First-principles data

Task: estimate the r2SCAN result for NpUAc2O8 in P-1.
Answer: net magnetization 0.25 μB per atom

Q: What does r2SCAN give for BaAg2Ge2 in I4/mmm?
A: The net magnetization is 0.00 μB per atom.

Q: What does r2SCAN give for Cu3CrS4 in P-43m?
A: The net magnetization is 0.12 μB per atom.

Q: What does r2SCAN give for Pd8Te in I4/mmm?
A: The net magnetization is 0.00 μB per atom.